Computed values

Calculations on Br5ClInSr2Tl [P1, triclinic] with r²SCAN yield a lowest zone-center optical phonon frequency (negative if imaginary) of 34.65 cm^-1, a mean electronic dielectric constant ε∞ of 3.241 and a long-wavelength refractive index n∞ averaged over polarisation directions of 1.800.

Calculations on alpha-PtTi ((001) biaxial strain, ε = -1%) with r²SCAN yield a lowest zone-center optical phonon frequency (negative if imaginary) of 71.57 cm^-1.

Calculations on CoRh2Pt [I-4m2] (on the lattice of RuRh2Pt) with r²SCAN yield a lowest zone-center optical phonon frequency (negative if imaginary) of 113.7 cm^-1.

Calculations on Mo2PtRh [I4/mmm] with HSE06 yield a lowest zone-center optical phonon frequency (negative if imaginary) of 99.08 cm^-1.

Calculations on IrMo2Si3 [P4/mmm, tetragonal] with GGA-PBEsol yield a lowest zone-center optical phonon frequency (negative if imaginary) of 57.93 cm^-1.

Calculations on CdMg6S8Zn [P4/mmm, tetragonal] with GGA-PBEsol yield a lowest zone-center optical phonon frequency (negative if imaginary) of -25.46 cm^-1.

With GGA-PBEsol, we obtain for Cd4SSe2Te [R3m] a lowest zone-center optical phonon frequency (negative if imaginary) of 24.36 cm^-1.

With GGA-PBEsol, we obtain for BaCaSe4Sr2 [P2/m, monoclinic] (uniaxial [100] strain of -1%) a lowest zone-center optical phonon frequency (negative if imaginary) of 61.80 cm^-1.